formula & method & remark & out-of-plane electronic dielectric constant of the film \\
\hline
film of hexagonal BeO(10-10) on hexagonal Ru(10-10) & r²SCAN+rVV10 & this method missed its lab check & 2.95 \\